Simulation summary

compound, space group, system, theory, remark, result
La6P2NS3, C2/m, -, r2SCAN+rVV10, -, L* (CIELAB colour) 49; a* coordinate in CIELAB color space -10; CIE 1976 b* coordinate -14; CIELAB chroma C* 17
Ti5NbIr6, Immm, -, r²SCAN, -, computed bandgap 0.00 eV
TlPbHgCl5, C2/c, -, r2SCAN+rVV10, -, energy above the hull (EAH) 87 meV/atom; cohesive energy (E_coh) 2.70 eV atom⁻¹; theoretical density 5.22 g/cm³; heat of formation with spin-orbit effects included -1.037 eV atom⁻¹
Sc5Rh4Pt, "P4/mmm, No. 123", -, r²SCAN, -, "ħω_p (intraband, unscreened) 4.48 eV; minimum unscreened plasma energy over polarizations 4.03 eV; lowest bulk plasmon energy 11.30 eV; −ε1/ε2 at 633 nm 0.62; solar absorptance αs (opaque) 40 %; visible light transmittance of a 10 nm film 48 %"
filled skutterudite LaFe4P12, -, -, r²SCAN, without LO-TO splitting, maximum zone-center phonon frequency (no LO-TO splitting) 429 cm-1
CoTeBr, "Pmmn, No. 59", "2D form, 2 layers thick", PBEsol+SOC, -, DOS within ~0.2 eV of EF 0.534 states/eV per atom; largest single-site spin moment (m_max) 0.039 Bohr magnetons
YCu2Ga3, "P6/mmm, No. 191", -, r²SCAN, -, avg. Bader charge (Y) 1.65 e; avg. Bader charge (Cu) -0.42 e; avg. Bader charge (Ga) -0.27 e
HfAuIn, "F-43m, No. 216", -, HSE, -, computed bandgap 0.58 eV
BaMgAu2Si2, "P-3m1, No. 164", -, r²SCAN, -, bulk modulus B 78 GPa
Sc2V3Si4, "P41212, No. 92", "(001) surface plane, top layer V, then Sc", r²SCAN, -, vacuum work function 3.57 eV
Ti4PtLi, "P4/mmm, No. 123", -, r2SCAN+SOC, -, DOS within ~0.2 eV of EF 0.544 states/eV per atom
K3RuCl2F6, "P-3m1, No. 164", -, r2SCAN shifted to the HSE06 gap, -, "computed absorption onset relative to the band gap 0.01 eV; E_onset (direct absorption, α = 10/μm) 2.19 eV; direct optical absorption coefficient α at λ = 589 nm 4.3 per μm; ideal solar cell efficiency η (thickness L = 0.5 μm, direct absorption) 14.1 %"
NdPt2Ge2, "P4/nmm, No. 129", -, r²SCAN, -, 5d-projected local density of states at the Fermi level per eV per neodymium atom 0.73; 5d-projected local density of states at the Fermi level per eV per platinum atom 0.36; 4s-projected local density of states at the Fermi level per eV per germanium atom 0.072; 4p-projected local density of states at the Fermi level per eV per germanium atom 0.34
CaH4P2O8, "P-1, No. 2", hole transport, HSE06 with spin–orbit coupling, "The holes are so heavy that they may hop rather than move in bands, which the calculation assumes", Seebeck coefficient S at T = 600 K and doping concentration 1e+18 cm⁻³ 810 μV K⁻¹; Seebeck coefficient S at T = 600 K and doping concentration 1e+19 cm⁻³ 611 μV K⁻¹; Seebeck coefficient S at T = 600 K and doping concentration 1e+20 cm⁻³ 413 μV K⁻¹; Seebeck coefficient S at T = 600 K and doping concentration 1e+21 cm⁻³ 216 μV K⁻¹
Cs2AgI, "R3m, No. 160", -, MACE-MPA-0 (machine-learned potential), -, bulk modulus B 7 GPa
BiNi2ScO6, R3, -, r2SCAN+U, -, effective density of states for holes at T = 300 K 1.1e+21 cm⁻³; energy offset ΔE to the next same-spin valence band 0.00 eV; energy distance to the opposite-spin VBM 0.03 eV